Calculated properties

BaMoSe3 (P63/mmc)
functional: GGA-PBEsol
volume of the unit cell (Z = 2): 247.8 Å³